Ga3VO6 (Pna21) / r²SCAN+U / magnetic moment per atom 0.0 μ_B/atom
Mn3FeB4 (Pm, monoclinic) / r²SCAN / magnetic moment per atom 1.0 μ_B/atom
CsZr3F13 (P-3m1, trigonal) / r²SCAN+rVV10 / magnetic moment per atom 0.0 μ_B/atom
La2NiO5 (Pc, monoclinic) / r²SCAN+U (remark: the magnetic order is undecided) / magnetic moment per atom 0.1 μ_B/atom
YZr2Fe (Immm, orthorhombic) / r²SCAN / magnetic moment per atom 0.0 μ_B/atom
La3Fe2Sn4 (C2/m, monoclinic) / r²SCAN / magnetic moment per atom 0.0 μ_B/atom
Y2MnFeO6 (P21/c) / r²SCAN+U / magnetic moment per atom 0.0 μ_B/atom
SrY2O4 (Pnma, orthorhombic) / HSEsol / magnetic moment per atom 0.0 μ_B/atom
Mn4FePt3 (Pmmm, orthorhombic) / r²SCAN / magnetic moment per atom 2.4 μ_B/atom
TaTi2O6 (P4_2/mnm, tetragonal) / r²SCAN / magnetic moment per atom 0.1 μ_B/atom
W2VSe4Te2 (P3m1, trigonal), (0001) in-plane biaxial strain of -3%, no out-of-plane cell relaxation / rVV10 / magnetic moment per atom 0.1 μ_B/atom
Hg2Mo2O7 (P-1) / r²SCAN / magnetic moment per atom 0.0 μ_B/atom